Compound  Symmetry  Functional  Result
FePd<sub>2</sub>Au<sub>2</sub>  I4/mmm  r²SCAN  absolute value of the spin moment μ<sub>S</sub> at the Fe site (SOC included) 3.41 Bohr magnetons; absolute value of the spin moment μ<sub>S</sub> at the Pd site (SOC included) 0.27 Bohr magnetons
double perovskite NaLa<sub>2</sub>IrO<sub>6</sub>  -  r²SCAN  absolute value of the spin moment μ<sub>S</sub> at the Ir site (SOC included) 0.74 Bohr magnetons
MnPdPtO<sub>6</sub>  P-31c  r²SCAN  absolute value of the spin moment μ<sub>S</sub> at the Mn site (SOC included) 2.45 Bohr magnetons
InGa<sub>2</sub>NpCl<sub>6</sub>  R3  r²SCAN+rVV10  absolute value of the spin moment μ<sub>S</sub> at the Np site (SOC included) 3.54 Bohr magnetons; net spin magnetisation including spin-orbit coupling 3.88 μB per formula unit
Zr<sub>2</sub>TiNi<sub>4</sub>Sb<sub>4</sub>  Pm  r²SCAN  absolute value of the spin moment μ<sub>S</sub> at the Ti site (SOC included) 0.39 Bohr magnetons
trigonal Sr3EuN2I2  P3m1, trigonal  r²SCAN+rVV10  absolute value of the spin moment μ<sub>S</sub> at the Eu site (SOC included) 6.66 Bohr magnetons; net spin magnetisation including spin-orbit coupling 6.98 μB per formula unit
Fr2MoI6  Fm-3m  r²SCAN+U+rVV10  absolute value of the spin moment μ<sub>S</sub> at the Mo site (SOC included) 2.50 Bohr magnetons
MgIrO<sub>4</sub>  Pnc2  r²SCAN  absolute value of the spin moment μ<sub>S</sub> at the Ir site (SOC included) 0.68 Bohr magnetons
K<sub>3</sub>NaOs<sub>2</sub>O<sub>8</sub>  P-3m1  r²SCAN  absolute value of the spin moment μ<sub>S</sub> at the Os site (SOC included) 0.64 Bohr magnetons; absolute value of the spin moment μ<sub>S</sub> at the O site (SOC included) 0.17 Bohr magnetons
La2RuCu3Sn4  P-4m2  r²SCAN  absolute value of the spin moment μ<sub>S</sub> at the Ru site (SOC included) 0.84 Bohr magnetons
Sr<sub>3</sub>MnSn<sub>2</sub>O<sub>9</sub>  P-3m1  r²SCAN+U  absolute value of the spin moment μ<sub>S</sub> at the Mn site (SOC included) 2.60 Bohr magnetons
Y<sub>6</sub>TcI<sub>10</sub>  P-1  r²SCAN+rVV10  absolute value of the spin moment μ<sub>S</sub> at the Y site (SOC included) 0.15 Bohr magnetons; absolute value of the spin moment μ<sub>S</sub> at the Tc site (SOC included) 0.24 Bohr magnetons
NiIr  P-6m2  r²SCAN  absolute value of the spin moment μ<sub>S</sub> at the Ni site (SOC included) 0.97 Bohr magnetons; absolute value of the spin moment μ<sub>S</sub> at the Ir site (SOC included) 0.57 Bohr magnetons; net spin magnetisation including spin-orbit coupling 1.49 μB per formula unit
Ce<sub>6</sub>PaO<sub>12</sub>  R-3  r²SCAN+U  absolute value of the spin moment μ<sub>S</sub> at the Ce site (SOC included) 0.77 Bohr magnetons; net spin magnetisation including spin-orbit coupling 4.94 μB per formula unit
Cs<sub>3</sub>K<sub>2</sub>IrO<sub>6</sub>  C2/m  r²SCAN  absolute value of the spin moment μ<sub>S</sub> at the Ir site (SOC included) 0.70 Bohr magnetons; net spin magnetisation including spin-orbit coupling 1.85 μB per formula unit
CuMg2IrO6  P21/c  r²SCAN  absolute value of the spin moment μ<sub>S</sub> at the Cu site (SOC included) 0.32 Bohr magnetons; absolute value of the spin moment μ<sub>S</sub> at the Ir site (SOC included) 0.82 Bohr magnetons